Zr2SiN4 (Fddd); DFT-r2SCAN; volume of the conventional unit cell 668.1 Å³; number of formula units Z 8
body-centered cubic silicon (Im-3m); PET-MAD-S 1.6 (machine-learned potential); volume of the conventional unit cell (2 atoms) 28.26 Å³
tetragonal Ca$_2$MgNP (P4/mmm); optPBE-vdW; volume of the conventional unit cell 94.73 Å³; number of atoms in the cell 5
tetragonal Cd$_3$Cu$_2$Ge$_4$S$_{12}$ (I-4); DFT-r2SCAN; volume of the conventional unit cell 929.9 Å³; number of atoms in the cell 42
orthorhombic CoCuNi (Imm2); PET-OMat-S (machine-learned potential); volume of the conventional unit cell (Z = 2) 66.77 Å³
tetragonal Al$_7$Mn$_7$Ni$_2$ (P4/mmm); DFT-r2SCAN; volume of the conventional unit cell 212.8 Å³; number of formula units Z 1
orthorhombic strontium metaborate (Pbcn); DFT-r2SCAN; volume of the conventional unit cell 343.8 Å³; number of formula units Z 4
rhombohedral C$_3$GeSn$_4$ (R3m); PET-MAD-S 1.6 (machine-learned potential); volume of the conventional unit cell (hexagonal axes) 446.2 Å³; number of formula units Z 3
tetragonal Ag$_2$AuZr (I4/mmm); DFT-r2SCAN; volume of the conventional unit cell (8 atoms) 145.8 Å³
hexagonal BiFTe (P6$_3$mc); PBE+D3(BJ); volume of the conventional unit cell 160.2 Å³; number of atoms in the cell 6
Ti7F27 (P1); r2SCAN+U; volume of the conventional unit cell 552.8 Å³; number of formula units Z 1; volume per atom 16.26 Å³
monoclinic CrNa$_2$Se$_4$Ti (P2/m); TM; volume of the conventional unit cell (8 atoms) 164.5 Å³